formula & symmetry & theory & result \\
\hline
CuAuS & Cmcm & optPBE-vdW & cell volume V 233.0 Å³; number of formula units Z 4 \\
Bi$_8$Sr$_5$Ba$_3$O$_{20}$ & Pm & PBEsol & cell volume V (36 atoms) 708.5 Å³; volume per atom 19.68 Å³ \\
C$_9$H$_9$Cl$_2$NO & P$\bar{1}$ & r2SCAN+rVV10 & cell volume V 472.6 Å³; number of atoms in the cell 44; volume per atom 10.74 Å³ \\
TaZr$_2$Sb & P4/mmm & PET-OMat-S (machine-learned potential) & cell volume V 84.67 Å³; number of formula units Z 1 \\
B2 NiAl & Pm-3m & PBE & cell volume V 24.23 Å³; number of formula units Z 1 \\
Cs$_2$Se & P6$_3$/mmc & r²SCAN & cell volume V (6 atoms) 250.8 Å³ \\
V$_6$Cu$_5$Cs$_{12}$O$_{24}$ & C2/m & r2SCAN+U & cell volume V (Z = 2) 2103 Å³ \\
RuInSr$_2$O$_6$ & C2/m & r²SCAN & cell volume V 260.8 Å³; number of atoms in the cell 20 \\
Zn$_3$S$_2$Se & Immm & vdW-DF3-opt2 & cell volume V (Z = 2) 204.7 Å³ \\
Sc5SbSe4 & Immm & MACE-MPA-0 (machine-learned potential) & cell volume V 429.4 Å³; number of formula units Z 2 \\
InVO4 & Cmmm & LDA & cell volume V (Z = 2) 132.3 Å³ \\
VY$_3$O$_6$ & R$\bar{3}$ & r2SCAN+U & cell volume V (hexagonal axes) 816.0 Å³; number of atoms in the cell 60 \\
SnLaSb$_2$ & P4/nmm & r2SCAN+rVV10 & cell volume V 234.9 Å³; number of atoms in the cell 8 \\
IrB & Immm & r²SCAN & cell volume V (Z = 4) 88.61 Å³ \\
YbB$_{12}$ & Fm$\bar{3}$m & SCAN+rVV10 & cell volume V 414.8 Å³; number of atoms in the cell 52; volume per atom 7.977 Å³ \\
B2 YZn & Pm-3m & r²SCAN & cell volume V 45.23 Å³; number of atoms in the cell 2 \\